Computed values

At the r²SCAN+U level, FeYBa₂O₅ in P2₁/c, no. 14 shows a bulk modulus divided by modulus of rigidity of 1.90, a longitudinal sound velocity of 4.93 km s⁻¹, a sound velocity vT (shear mode) of 2.74 km s⁻¹, a Debye sound velocity vD of 3.05 km s⁻¹, a Debye temperature (ΘD) of 355 K and a κ_min of 0.89 W/m-K.
According to r²SCAN, Ga₅Zn₃Ba₂ in P4̄m2, no. 115 has a resistivity × MFP, worst axis of 29.7 ×10⁻¹⁶ Ω m².
At the r²SCAN+rVV10 level, YPSe₃S in P1̄, no. 2 shows a minimum phosphorus–sulfur bond distance d_min of 2.07 Å, a minimum phosphorus–selenium bond distance d_min of 2.16 Å and a minimum yttrium–sulfur bond distance d_min of 2.80 Å.
At the r²SCAN level, Al₃AgPa₂ in P6₃/mmc, no. 194 shows a PDOS(EF) of protactinium 6d orbitals per eV per atom of Pa of 0.54, a PDOS(EF) of protactinium 5f orbitals per eV per atom of Pa of 1.40, a PDOS(EF) of silver 4d orbitals per eV per atom of Ag of 0.090 and a PDOS(EF) of aluminum 3p orbitals per eV per atom of Al of 0.17.
According to r²SCAN, In₉Sc₂Sr₃ in Immm, no. 71 has a Vzz(Sc) of -0.60 ×10²¹ V/m², a quadrupole asymmetry parameter for scandium of 0.44, a magnitude of the Sc quadrupole coupling constant of 3.19 MHz and a max. NQR freq. (Sc) of 0.671 MHz.
According to r²SCAN+rVV10 with HSE06 band edges, La on Ge's site in TlLaGeSe4 in Pbca has an unpaired electron number in the q = +1 state of 0.00, an unpaired electron number in the q = 0 state of 1 and an unpaired electron number in the q = -1 state of 0.00.
At the r²SCAN level, AlLaF₆ in Fm3̄m, no. 225 (remark: doubtful) shows a hole effective mass (harmonic mean over directions) of 5.808 m_e.
According to r²SCAN, Ba₂SiO₂S₂ in P2₁/m, no. 11 has a Vzz(Si) of -2.56 ×10²¹ V/m², a quadrupole asymmetry parameter for silicon of 0.75, a Vzz(O) of 2.97 ×10²¹ V/m², a quadrupole asymmetry parameter for oxygen of 0.16, a magnitude of the O quadrupole coupling constant of 1.84 MHz and a max. NQR freq. (O) of 0.549 MHz.
At the HISS+SOC level, Rb₂Ca₂SbBi in P4mm, no. 99 shows a lowest optical phonon frequency at Γ (imaginary shown as negative) of 41.42 cm^-1.
According to r²SCAN+rVV10, RhSr₂N in P4/mmm, no. 123 has a bulk modulus B0 of 62 GPa.
At the r²SCAN level, Zn₆Mn in Fm3̄m, no. 225 shows a volume of 15 Å^3/atom.
According to r²SCAN+rVV10, the ZrN (100)/MgTe (101̄0) interface has a smallest cross-interface atomic separation of 2.16 Å and an interface dipole of -1.87 eV.
According to HSE, Sn₂NiCu₅ in R3m, no. 160 has a D(E) averaged from about 0.2 eV below to about 0.2 eV above EF of 0.229 states/eV per atom.
At the GGA-PBEsol level, Ga₂AgAu₂La in P3̄m1, no. 164 shows a D(E) averaged from about 0.2 eV below to about 0.2 eV above EF of 0.515 states/eV per atom.
According to HSE06 + SOC, holes in the valence band of CdLaCsTe₃ in Cmcm, no. 63 has a Seebeck coefficient (1e+18 cm⁻³ doping, 600 K) of 584 μV/K, a Seebeck coefficient (1e+19 cm⁻³ doping, 600 K) of 388 μV/K, a Seebeck coefficient (1e+20 cm⁻³ doping, 600 K) of 208 μV/K and a Seebeck coefficient (1e+21 cm⁻³ doping, 600 K) of 70 μV/K.
According to HSE, Rb3RhO4 in I4/mmm (-3% uniaxial strain along [100]) has a calculated VBM–CBM gap of 1.1 eV.
At the B3LYP level, pyrite-type NiS₂ shows an elastic constant C33 of 148 GPa, an elastic constant C44 of 60.4 GPa and an elastic constant C66 of 60.4 GPa.
At the r²SCAN and r²SCAN+rVV10 level, ZrSeS in P3m1, no. 156 (remark: signs depend on the cell's orientation) shows an electronic contribution to the Pockels coefficient r51 of -0.91 pm/V, an electronic contribution to the Pockels coefficient r22 of -2.10 pm/V, an electronic contribution to the Pockels coefficient r33 of 2.43 pm/V and an electronic contribution to the Pockels coefficient r13 of -0.45 pm/V.
According to r²SCAN shifted to the HSE06 gap, BaGeO₃ in P1̄, no. 2 has a n(0) of 1.70, an electronic part of the relative permittivity (εel) of 2.91, an index of refraction n for 589 nm light of 1.73, a long-wavelength birefringence of 0.027, a Δn at 589 nm of 0.028 and an Abbe number Vd of 47. Experiment gives BaGeO3 (hexagonal) a refractive index of 1.678 (at 589 nm, least principal value).
At the GGA-PBEsol level, ZrTe4 in P4/mcc (remark: without LO-TO splitting) shows a maximum zone-center phonon frequency (no LO-TO splitting) of 223 cm^-1.
According to HSE, interstitial Y in YAgSe2 in P212121 (remark: From another starting structure this defect rearranged the whole cell, so a lower form exists, its energies are upper limits, and its levels may be wrong) has a (3+/2+) triple donor level above the valence band of 1.44 eV, a (3+/2+) triple donor level below the conduction band of 0.61 eV, a (2+/+) double donor level above the valence band of 1.86 eV, a (2+/+) double donor level below the conduction band of 0.20 eV, a (+/0) donor level above the valence band of 1.91 eV and a (+/0) donor level below the conduction band of 0.15 eV.
According to r²SCAN+rVV10, Pna21 LiB3O5(210) on C2/c BiO2(100) has a work of separation W_sep of 0.53 J/m^2, a smallest cross-interface atomic separation of 1.47 Å and an interface dipole of 2.09 eV.
According to r²SCAN, GaAsO₃ in Cm, no. 8 has a 4s-projected electron count per Ga site in the occupied bands of 0.5, a mean energy of the filled gallium 4s states measured from the valence band edge of -6.15 eV, a 4p-projected electron count per Ga site in the occupied bands of 0.8, a mean energy of the filled gallium 4p states measured from the valence band edge of -4.01 eV, a 4s-projected electron count per As site in the occupied bands of 1.4 and a mean energy of the filled arsenic 4s states measured from the valence band edge of -6.59 eV.
According to MS2, Ga₂Co₂Lu in I4/mmm, no. 139 has a calculated VBM–CBM gap of 0.0 eV.
At the HSE06 + SOC level, holes in the valence band of Ga₂Ca₂GeO₇ in P2₁, no. 4 (remark: The holes are so heavy that they may hop rather than move in bands, which the calculation assumes) shows a Seebeck coefficient (1e+18 cm⁻³ doping, 900 K) of 831 μV/K, a Seebeck coefficient (1e+19 cm⁻³ doping, 900 K) of 633 μV/K, a Seebeck coefficient (1e+20 cm⁻³ doping, 900 K) of 434 μV/K and a Seebeck coefficient (1e+21 cm⁻³ doping, 900 K) of 239 μV/K.
According to r²SCAN+rVV10, a (110)-oriented MgLi₂F₄ surface in P4₁22, no. 91 has a surface formation energy of 0.7 J/m^2.
According to HSE, Al substituting for Zr in Ba₆SrZrB₆O₁₈ in R3̄, no. 148 (remark: further charges may be stable) has a (0/-) acceptor level above the valence band of 0.79 eV and a (0/-) acceptor level below the conduction band of 5.09 eV.
At the r²SCAN level, BaLa2O4 in Fd-3m shows a heat capacity per unit mass at constant volume and 298 K of 0.322 kJ/(kg K).
At the HSE level, K₃OsO₆H₂ in P2₁/m, no. 11 shows a calculated smallest direct band-gap energy Eg,dir of 2.17 eV.
According to r²SCAN and r²SCAN+rVV10, GeSi2As3 in C2/m has a highest infrared-active longitudinal optical mode frequency of 504 cm^-1.
According to r²SCAN with HSE06 band edges, SiGe (001) contacted by VGe₂ has an n-type Schottky barrier of 0.69 eV and a p-type Schottky barrier of 0.35 eV.
According to r²SCAN, In₃Mg₉Sr in C2/m, no. 12 has an interstitial electron count per f.u. of 0.72.